According to HSE06, the magnesium-carbon pair (Mg_Si–C_O) in α-quartz silicon dioxide [P3_221] (remark: the host may rearrange around Mg_Si(0)) has a binding energy for C_O× + Mg_Si× ⇌ (C_O–Mg_Si)× (energy cost of separating the pair) of 5.00 eV.
According to PBE0, the titanium-phosphorus pair (Ti_Si–P_Si) in beta-trisilicon tetranitride (remark: some electrons of P_Si–Ti_Si(-5) may be the host's own; P_Si–Ti_Si(-5) may not be converged; some electrons of P_Si(-3) may be the host's own) has a binding energy for P_Si′′′ + Ti_Si′′ ⇌ (P_Si–Ti_Si)′′′′′ (energy cost of separating the pair) of -1.15 eV.
At the PBE0 level, a beryllium divacancy (V_Be–V_Be) in wurtzite beryllia [P6_3mc] (remark: v_Be–v_Be(+1) can rearrange into a lower defect; the host may rearrange around v_Be–v_Be(+1); v_Be–v_Be can rearrange into a lower defect) shows a binding energy for V_Be× + V_Be• ⇌ (V_Be–V_Be)• (energy cost of separating the pair) of 0.77 eV.
At the HSE06 level, the silicon-magnesium pair (Si_Al–Mg_Al) in alpha-aluminium oxide [R-3c] shows a binding energy for E_F at the VBM (energy cost of separating the pair) of -0.07 eV, a binding energy for E_F at midgap (energy cost of separating the pair) of 0.55 eV and a binding energy for neutral defects (energy cost of separating the pair) of 7.52 eV.
According to HSE06, the hydrogen-vacancy pair (H_i–V_B) in h-boron nitride [P6_3/mmc] (remark: v_B(-3) may not be converged; v_B can rearrange into a lower defect) has a binding energy for E_F at the CBM (energy cost of separating the pair) of 1.72 eV.
According to HSE06, an oxygen–germanium divacancy (V_O–V_Ge) in rutile germanium oxide (remark: v_Ge–v_O(+2) can rearrange into a lower defect; the host may rearrange around v_Ge–v_O(+2); a lower state of v_Ge–v_O(+2) may be missing; v_Ge–v_O can rearrange into a lower defect; v_Ge(0) can rearrange into a lower defect; the host may rearrange around v_Ge(0); v_Ge can rearrange into a lower defect) has a binding energy for E_F at the VBM (energy cost of separating the pair) of 2.15 eV.
According to r2SCAN, Ge on La's site next to Y on La's site in hexagonal La2O3 [P-3m1] has a binding energy for Ge_La• + Y_La× ⇌ (Ge_La–Y_La)• (energy cost of separating the pair) of 0.15 eV.
At the PBE0 level, Sn on In's site next to interstitial F in bixbyite In2O3 [Ia-3] (remark: F_i can rearrange into a lower defect) shows a binding energy for Sn_In• + F_i′ ⇌ (Sn_In–F_i)× (energy cost of separating the pair) of 0.45 eV.
At the HSE06 level, the vacancy-silicon pair (V_Ga–Si_In) in CuAu-I ordered In0.5Ga0.5As [P-4m2] (long-range-ordered alloy) (remark: Si_In–v_Ga(0) may not be converged; Si_In–v_Ga can rearrange into a lower defect; v_Ga can rearrange into a lower defect) shows a binding energy for E_F at the VBM (energy cost of separating the pair) of 0.41 eV and a binding energy for neutral defects (energy cost of separating the pair) of 1.04 eV.
At the PBE0 level, the vacancy-fluorine pair (V_Sc–F_O) in C-type scandium(III) oxide (remark: the host may rearrange around F_O–v_Sc(+1)) shows a binding energy for F_O• + V_Sc× ⇌ (F_O–V_Sc)• (energy cost of separating the pair) of 0.84 eV.
According to r2SCAN, the hydrogen-magnesium pair (H_i–Mg_Al) in rhombohedral perovskite lanthanum aluminum oxide (remark: a level of Mg_Al–H_i may be missing) has a binding energy for Mg_Al′ + H_i• ⇌ (Mg_Al–H_i)× (energy cost of separating the pair) of 0.41 eV and a binding energy for Mg_Al′ + H_i′ ⇌ (Mg_Al–H_i)′′ (energy cost of separating the pair) of 0.05 eV.
At the PBE0 level, the vacancy-chlorine pair (V_Zn–Cl_O) in ZnO (zinc(II) oxide) shows a binding energy for Cl_O• + V_Zn× ⇌ (Cl_O–V_Zn)• (energy cost of separating the pair) of 1.30 eV, a binding energy for Cl_O• + V_Zn′ ⇌ (Cl_O–V_Zn)× (energy cost of separating the pair) of 1.63 eV and a binding energy for Cl_O• + V_Zn′′ ⇌ (Cl_O–V_Zn)′ (energy cost of separating the pair) of 1.95 eV.
According to r2SCAN, Sn on Hf's site next to interstitial N in monoclinic HfO2 [P21/c] (remark: N_i can rearrange into a lower defect) has a binding energy for Sn_Hf× + N_i••• ⇌ (Sn_Hf–N_i)••• (energy cost of separating the pair) of 0.18 eV, a binding energy for Sn_Hf× + N_i•• ⇌ (Sn_Hf–N_i)•• (energy cost of separating the pair) of 0.10 eV, a binding energy for Sn_Hf× + N_i• ⇌ (Sn_Hf–N_i)• (energy cost of separating the pair) of 0.10 eV, a binding energy for Sn_Hf× + N_i× ⇌ (Sn_Hf–N_i)× (energy cost of separating the pair) of 0.21 eV and a binding energy for Sn_Hf× + N_i′ ⇌ (Sn_Hf–N_i)′ (energy cost of separating the pair) of 0.29 eV.
At the HSE06 level, the titanium-carbon pair (Ti_Si–C_Si) in 4H-carborundum shows a binding energy for E_F at the VBM (energy cost of separating the pair) of 0.08 eV, a binding energy for E_F at midgap (energy cost of separating the pair) of 0.08 eV, a binding energy for E_F at the CBM (energy cost of separating the pair) of 0.26 eV and a binding energy for neutral defects (energy cost of separating the pair) of 0.08 eV.
At the HSE06 level, the lanthanum-gallium pair (La_Zr–Ga_Zr) in monoclinic zirconium oxide [P2_1/c] shows a binding energy for Ga_Zr′ + La_Zr′ ⇌ (Ga_Zr–La_Zr)′′ (energy cost of separating the pair) of 0.29 eV.
At the PBE0 level, the vacancy-nitrogen pair (V_O–N_O) in cubic yttrium(III) oxide (remark: N_O–v_O(+6) has rearranged away from the named sites; N_O–v_O(+6) may not be converged) shows a binding energy for N_O•••• + V_O•• ⇌ (N_O–V_O)•••••• (energy cost of separating the pair) of -2.27 eV.
According to PBE0, La on Ca's site next to a vacancy of F in CaF2 [Fm-3m] (remark: the host may rearrange around La_Ca(-1)) has a binding energy for La_Ca′ + V_F′ ⇌ (La_Ca–V_F)′′ (energy cost of separating the pair) of 0.03 eV.
According to HSE06, Be on Ga's site next to Li on Ga's site in wurtzite GaN [P63mc] has a binding energy for E_F at midgap (energy cost of separating the pair) of -0.45 eV and a binding energy for E_F at the CBM (energy cost of separating the pair) of -0.91 eV.
According to HSE06, Al on C's site next to As on C's site in C [Fd-3m] has a binding energy for Al_C• + As_C• ⇌ (Al_C–As_C)•• (energy cost of separating the pair) of 0.30 eV, a binding energy for Al_C× + As_C• ⇌ (Al_C–As_C)• (energy cost of separating the pair) of -0.14 eV and a binding energy for Al_C′ + As_C• ⇌ (Al_C–As_C)× (energy cost of separating the pair) of -0.36 eV.
At the HSE06 level, the tin-arsenic pair (Sn_Ge–As_Si) in zinc-blende Si0.5Ge0.5 (long-range-ordered alloy) (remark: As_Si–Sn_Ge(+1) can rearrange into a lower defect; Sn_Ge(0) can rearrange into a lower defect) shows a binding energy for As_Si• + Sn_Ge× ⇌ (As_Si–Sn_Ge)• (energy cost of separating the pair) of 0.13 eV.
According to HSE06, the carbon-beryllium pair (C_O–Be_Ga) in beta-gallia (remark: Be_Ga–C_O(+5) has rearranged away from the named sites; Be_Ga–C_O(+5) may not be converged) has a binding energy for Be_Ga• + C_O•••• ⇌ (Be_Ga–C_O)••••• (energy cost of separating the pair) of 4.95 eV.